{"formula": "Ca3Ga2P4", "sg": "Pnnm", "xc": "DFT-r2SCAN", "position of the strongest infrared absorption band [1/cm]": 276, "integrated molar absorption coefficient of the strongest IR band [km/mol]": 1197, "sum of IR intensities [km/mol]": 5081, "ωLO,max [1/cm]": 379}
{"formula": "cubic RbMnF3", "xc": "r2SCAN+U and HSE06", "position of the strongest infrared absorption band [1/cm]": 380, "integrated molar absorption coefficient of the strongest IR band [km/mol]": 531, "sum of IR intensities [km/mol]": 1086, "ωLO,max [1/cm]": 466}
{"formula": "Ba2TiSnO6", "sg": "Fm-3m", "xc": "DFT-r2SCAN", "position of the strongest infrared absorption band [1/cm]": 243, "integrated molar absorption coefficient of the strongest IR band [km/mol]": 8572, "sum of IR intensities [km/mol]": 12966, "ωLO,max [1/cm]": 689}
{"formula": "columbite-type NiNb2O6", "xc": "PBEsol+U", "position of the strongest infrared absorption band [1/cm]": 665, "integrated molar absorption coefficient of the strongest IR band [km/mol]": 1580, "sum of IR intensities [km/mol]": 11989, "ωLO,max [1/cm]": 868}
{"formula": "Li2VF6", "sg": "P42/mnm", "xc": "r2SCAN+U and HSE06", "position of the strongest infrared absorption band [1/cm]": 557, "integrated molar absorption coefficient of the strongest IR band [km/mol]": 1127, "sum of IR intensities [km/mol]": 3734, "ωLO,max [1/cm]": 724}
{"formula": "Sr2ZrTiO6", "sg": "I4/m", "xc": "DFT-r2SCAN", "position of the strongest infrared absorption band [1/cm]": 183, "integrated molar absorption coefficient of the strongest IR band [km/mol]": 3985, "sum of IR intensities [km/mol]": 16400, "ωLO,max [1/cm]": 750}
{"formula": "Ag3SbS4", "sg": "I-42m", "xc": "DFT-r2SCAN", "position of the strongest infrared absorption band [1/cm]": 334, "integrated molar absorption coefficient of the strongest IR band [km/mol]": 707, "sum of IR intensities [km/mol]": 1622, "ωLO,max [1/cm]": 355}
{"formula": "In2SiTe6", "sg": "C2/c", "xc": "r2SCAN+rVV10 and r2SCAN", "position of the strongest infrared absorption band [1/cm]": 354, "integrated molar absorption coefficient of the strongest IR band [km/mol]": 366, "sum of IR intensities [km/mol]": 1691, "ωLO,max [1/cm]": 375}
{"formula": "Ag4Bi2O5", "sg": "Pnna", "xc": "DFT-r2SCAN", "position of the strongest infrared absorption band [1/cm]": 204, "integrated molar absorption coefficient of the strongest IR band [km/mol]": 1062, "sum of IR intensities [km/mol]": 6039, "ωLO,max [1/cm]": 594}
{"formula": "Bi2OF4", "sg": "C2/c", "xc": "DFT-r2SCAN", "position of the strongest infrared absorption band [1/cm]": 157, "integrated molar absorption coefficient of the strongest IR band [km/mol]": 889, "sum of IR intensities [km/mol]": 3419, "ωLO,max [1/cm]": 529}
{"formula": "Ba2InSbTe5", "sg": "Pnma", "xc": "r2SCAN+rVV10 and r2SCAN", "position of the strongest infrared absorption band [1/cm]": 39, "integrated molar absorption coefficient of the strongest IR band [km/mol]": 539, "sum of IR intensities [km/mol]": 2038, "ωLO,max [1/cm]": 188}
{"formula": "ZnAuF5", "sg": "P-1", "xc": "DFT-r2SCAN", "position of the strongest infrared absorption band [1/cm]": 553, "integrated molar absorption coefficient of the strongest IR band [km/mol]": 407, "sum of IR intensities [km/mol]": 1424, "ωLO,max [1/cm]": 644}
{"formula": "CoSb3", "sg": "Im-3", "xc": "DFT-r2SCAN", "position of the strongest infrared absorption band [1/cm]": 243, "integrated molar absorption coefficient of the strongest IR band [km/mol]": 1042, "sum of IR intensities [km/mol]": 2043, "ωLO,max [1/cm]": 282}
{"formula": "Sr4V4O11", "sg": "Pm", "xc": "r2SCAN+U and HSE06", "position of the strongest infrared absorption band [1/cm]": 326, "integrated molar absorption coefficient of the strongest IR band [km/mol]": 2499, "sum of IR intensities [km/mol]": 27684, "ωLO,max [1/cm]": 788}
{"formula": "ZnMo2O7", "sg": "P2_1", "xc": "DFT-r2SCAN", "position of the strongest infrared absorption band [1/cm]": 779, "integrated molar absorption coefficient of the strongest IR band [km/mol]": 3085, "sum of IR intensities [km/mol]": 7909, "ωLO,max [1/cm]": 1011}
{"formula": "K2HgO2", "sg": "I4/mmm", "xc": "DFT-r2SCAN", "position of the strongest infrared absorption band [1/cm]": 617, "integrated molar absorption coefficient of the strongest IR band [km/mol]": 734, "sum of IR intensities [km/mol]": 1305, "ωLO,max [1/cm]": 696}